DFT results

r2SCAN+U+rVV10 run on double perovskite Sr2NiUO6 (remark: the magnetic order is undecided) finished: total spin moment per formula unit = 0.00 μB
HSE06 run on Ba3CdTa2O9 (space group P-3m1) finished: total spin moment = 0.00 μB/formula unit
r2SCAN+rVV10 run on ScSbS3 (space group P21/m) finished: total spin moment = 0.00 μB per formula unit
PBE+rVV10L run on YMoSe3 (space group P3m1) (remark: another spin order may be lower) finished: magnetic moment = 1.19 μB per formula unit